Calculated properties

DFT (LDA) gives Rb$_2$MgCl$_2$Br$_2$ [I4/mmm] a conventional cell volume of 399.5 Å³ and a number of atoms in the cell of 14.
DFT-PBEsol predicts that La$_2$CrAlO$_6$ [P4/mmm] (remark: not the ground state) has a conventional cell volume (Z = 1) of 110.4 Å³.
DFT-PBEsol predicts that In6Sb2SeS3 [Amm2] has a conventional cell volume (24 atoms) of 583.1 Å³ and a volume per atom of 24.30 Å³.
DFT (r2SCAN) gives NaTa$_6$Nb$_4$S$_4$ [P4/mmm] a conventional cell volume of 284.1 Å³ and a number of atoms in the cell of 15.
DFT (r2SCAN) gives Zr$_2$SbO$_2$ [I4/mmm] a conventional cell volume (Z = 2) of 158.0 Å³.
PBEsol+D3(BJ) gives KCuH$_2$O$_2$ [C2] a conventional cell volume of 151.8 Å³, a number of formula units Z of 2 and a volume per atom of 12.65 Å³.
DFT-PBE gives Cd2STe [P3m1] a conventional cell volume (4 atoms) of 122.6 Å³ and a volume per atom of 30.64 Å³.
DFT (r2SCAN) gives lead bismuth iridium oxide (Pb3BiIr4O14) [R-3m, no. 166] a conventional cell volume (hexagonal axes, Z = 3) of 817.7 Å³ and a volume per atom of 12.39 Å³.
DFT-PBEsol gives Fe3Al2B2 [Cmmm] a conventional cell volume of 134.4 Å³ and a number of formula units Z of 2.
DFT (r2SCAN) gives Li$_2$Tl(CN)$_3$ [Cm] a conventional cell volume (18 atoms) of 317.9 Å³ and a volume per atom of 17.66 Å³.
DFT-PBEsol gives Na$_3$TaNb$_2$O$_9$ [Amm2] a conventional cell volume (30 atoms) of 370.1 Å³.
MACE-MPA-0 (machine-learned potential) predicts that Fe$_9$SnSi$_2$ [Immm] has a conventional cell volume (24 atoms) of 288.6 Å³.
DFT-PBEsol gives lutetium monosilicide [Cmcm] a conventional cell volume of 154.8 Å³ and a number of formula units Z of 4.
WC predicts that TaNb$_3$As$_2$P$_2$ [Cm] has a conventional cell volume of 262.4 Å³, a number of formula units Z of 2 and a volume per atom of 16.40 Å³.
PET-OMat-S (machine-learned potential) gives Al$_5$PN$_2$Sb$_2$ [Imm2] a conventional cell volume (Z = 2) of 371.1 Å³.
DFT (r2SCAN) predicts that B2 TiRu [Pm$\bar{3}$m] has a conventional cell volume of 28.93 Å³ and a number of atoms in the cell of 2.
DFT-PBE gives Ge$_3$Si$_3$N$_8$ [Pm] a conventional cell volume of 164.5 Å³ and a number of formula units Z of 1.
SevenNet-l3i5 (machine-learned potential) gives Ruddlesden-Popper strontium orthotitanate [I4/mmm] a conventional cell volume of 195.6 Å³, a number of atoms in the cell of 14 and a volume per atom of 13.97 Å³.
DFT (r2SCAN) gives Sr4BiV6MoO22 [P1] a conventional cell volume (Z = 1) of 474.3 Å³.
rev-vdW-DF2 gives PbSiAsSb [R3m] a conventional cell volume (hexagonal axes) of 402.0 Å³ and a number of atoms in the cell of 12.
DFT (r2SCAN) gives CaLa$_2$Cu [P4/mmm] a conventional cell volume of 132.5 Å³ and a number of formula units Z of 1.
DFT-PBEsol gives Sr$_2$Te$_5$Se [Cmm2] a conventional cell volume of 489.2 Å³ and a number of atoms in the cell of 16.
DFT (r2SCAN) gives ScZrTaOs$_3$ [P4mm] a conventional cell volume of 100.0 Å³ and a number of formula units Z of 1.
DFT (r2SCAN) predicts that γ-germanium(IV) nitride has a conventional cell volume of 561.7 Å³ and a number of formula units Z of 8.